[HSE06] SnZnAg2Te4 (I-4), Ag vacancy (V(Ag)), site at 0 0 0, multiplicity 2, Wyckoff letter a: trap level Et − Ev (0/−) = 0.04 eV, trap depth Ec − Et (0/−) = 0.84 eV
[HSE06] PtCdCuO4 (Imma): theoretical bandgap = 2.78 eV
[r2SCAN] PdIrRh (Pmmn): mean interband ε″ (800–2500 nm) = 100
[r2SCAN] PuOCl (P4/nmm): hull distance = 0.0 meV/atom, cohesive energy per atom = 5.59 eV atom⁻¹, mass per unit volume = 8.90 g/cm3; vs measured: density = 8.81 g/cm³ (tetragonal, PbFCl type)
[r2SCAN] Pt4Ir (I4/m): PDOS(EF) of iridium 5d orbitals per eV per atom of Ir = 2.11, PDOS(EF) of platinum 5d orbitals per eV per atom of Pt = 1.24
[r²SCAN+rVV10] SrBaOTe (P4/nmm): hull distance = 46 meV/atom, cohesive energy per atom = 4.91 eV atom⁻¹, mass per unit volume = 5.24 g/cm3, formation energy with SOC = -2.529 eV atom⁻¹
[r²SCAN+U] CoZn3O4 (Pmn21): Néel transition temperature = 3.7 K, T_MFA = 5.1 K, Curie–Weiss temperature = -1.3 K, magnon bandwidth W = 1.2 meV, maximum magnon velocity v_max = 0.50 km s⁻¹
[r²SCAN+rVV10] HgBiAs (Cmcm): density of electronic states at εF = 0.32 per eV per atom
[r²SCAN+rVV10] Rb6AtCl5 (C2/m): astatine electric field gradient (Vzz) = -2.13 ×10²¹ V/m², asymmetry parameter of the electric field gradient at At = 0.13
[r2SCAN] GaZnAuAg (F-43m): real part ε1 of the complex permittivity for 633 nm light = -17, ε2 at 633 nm = 26
[r²SCAN+rVV10] CdAs2 (I4122): ∂Pa/∂T at constant strain at room temperature = 1.1 MPa/K, ∂Pb/∂T at constant strain at room temperature = 1.1 MPa/K, thermal pressure coefficient along the c axis at room temperature = 1.3 MPa/K
[r²SCAN+U] MnBiO4 (I41/amd): Pugh's ratio B/G = 3.10, longitudinal sound velocity = 5.07 km s⁻¹, shear sound velocity = 2.41 km s⁻¹, vm = 2.71 km s⁻¹, Debye temperature (ΘD) = 335 K, minimum lattice thermal conductivity = 0.95 W m⁻¹ K⁻¹
[r2SCAN] Ir5RhMo2 (Amm2): rhodium electric field gradient (Vzz) = -1.24 ×10²¹ V/m²
[HSE06] Cr3Si-type PtTa3: ΔEf = -0.51 eV atom⁻¹
[HSE06+D3(BJ)] Sn2TeSe4S2 (C2): theoretical bandgap = 0.63 eV
[r²SCAN+U] inverse spinel NiFe2O4 (Imma), at 600 K: 50% thermal conductivity accumulation frequency = 71 cm^-1, 90% thermal conductivity accumulation frequency = 194 cm^-1